r2SCAN meta-GGA predicts that Heusler MgNi2In [Fm-3m] has a resistivity ρ at 300 K of 6 micro-ohm cm.
r2SCAN meta-GGA predicts that Hf₃Zr [P-6m2, #187] has a resistivity ρ at 300 K of 35 micro-ohm cm.
r2SCAN meta-GGA predicts that MoZnAl₂ [I4/mmm, #139] (remark: doubtful) has a resistivity ρ at 300 K of 14 micro-ohm cm.
DFT (PBEsol) predicts that Ca₂ScN₃ [Immm, #71] (remark: doubtful: a missing or small moment may come from starting with too little spin, or none) has a resistivity ρ at 300 K of 29 micro-ohm cm.